Simulation summary

Cu1 F7 Rb3 (P4/mbm, #127) was studied in DFT (r2SCAN), where its nearest neighbours (Cu–F) equals 1.77 Å and its nearest neighbours (Rb–F) equals 2.77 Å.

AgScS2 (R3m) was studied in hybrid DFT (HSE06), where its calculated band gap equals 2.22 eV.

Hf5Ge3B (P63/mcm) (no spin) was studied in DFT (r2SCAN), where its density equals 12.00 g/cm³, its cohesive energy equals 6.32 eV/atom and its states at Fermi level equals 0.527 per eV per atom.

HgB2F6 (C2/c) was studied in hybrid DFT (HSE06), where its calculated least direct gap equals 3.81 eV, its calculated band gap with spin-orbit coupling equals 3.71 eV and its calculated least direct gap with spin-orbit coupling equals 3.78 eV.

Within TASK, CuNb2O6 (C2/m) (remark: not the ground state) is found to have a magnetic moment of 0.11 μB per atom.

Hf1 Sb1 Ta2 (Cmcm, #63) was studied in DFT (r2SCAN), where its nearest neighbours (Ta–Sb) equals 2.83 Å, its nearest neighbours (Ta–Ta) equals 2.88 Å and its nearest neighbours (Hf–Sb) equals 2.90 Å.

C10H12Cl4MnN2 (P-1) was studied in hybrid DFT (HSE06), where its calculated least direct gap equals 3.61 eV.

Within r2SCAN with spin–orbit coupling, electrons in NaAuO2 (Cmcm) is found to have a Seebeck coefficient at 300 K (doping 1e+18 per cm³) of -562 μV/K, a Seebeck coefficient at 300 K (doping 1e+19 per cm³) of -365 μV/K, a Seebeck coefficient at 300 K (doping 1e+20 per cm³) of -179 μV/K and a Seebeck coefficient at 300 K (doping 1e+21 per cm³) of -55 μV/K.